Simulation summary

| Formula | Symmetry | Theory | Result |
|---|---|---|---|
| Zr₉C₄O₂ | C2/m | r2SCAN | unit cell volume (30 atoms) 458.1 Å³ |
| PbZrO₄ | P2/c | r2SCAN | cell volume V (Z = 2) 157.7 Å³ |
| Nb₃Au₂ | I4/mmm | optB88-vdW | unit-cell volume (10 atoms) 180.3 Å³ |
| ZrTiPd₂Si₄ | Pm | r2SCAN | unit cell volume (8 atoms) 125.9 Å³; volume per atom 15.73 Å³ |
| TlPb2LaSnSe4S | R3m | r2SCAN | cell volume V (hexagonal axes) 901.5 Å³; number of atoms in the cell 30 |
| LiLaIn₃Ga₃ | P4̄m2 | PBEsol | unit cell volume (Z = 1) 171.7 Å³ |
| TiMoS₃ | P2₁/m | r2SCAN | unit cell volume (10 atoms) 169.8 Å³ |
| NaInSe₂ | R3̄m | PET-OMAD-S (machine-learned potential) | unit-cell volume (hexagonal axes) 286.0 Å³; number of atoms in the cell 12; volume per atom 23.83 Å³ |
| TaMnIrAl | F4̄3m | LDA | unit cell volume 216.9 Å³; number of atoms in the cell 16; volume per atom 13.56 Å³ |
| Pd₃PbH | Pm3̄m | r2SCAN | volume of the conventional unit cell 70.05 Å³; number of formula units Z 1 |
| GaAl₄N₂As₃ | I4̄m2 | PBEsol+D3(BJ) | unit cell volume 340.6 Å³; number of atoms in the cell 20 |
| Ba₄F₄ICl₃ | I4mm | SevenNet-l3i5 (machine-learned potential) | conventional cell volume 628.1 Å³; number of atoms in the cell 24 |
| MoGaN₂ | P3m1 | PET-MAD-S 1.6 (machine-learned potential) | volume of the conventional unit cell 46.24 Å³; number of formula units Z 1; volume per atom 11.56 Å³ |
| Rb₂SeBr₆ | Fm3̄m | PBE | unit cell volume 1287 Å³; number of atoms in the cell 36 |
| GaAlAs₂ | Cc | PBEsol | conventional cell volume 735.7 Å³; number of formula units Z 8 |
| TiPd₃Zn₂ | P4/mmm | r2SCAN+D3(BJ) | unit cell volume 84.87 Å³; number of atoms in the cell 6 |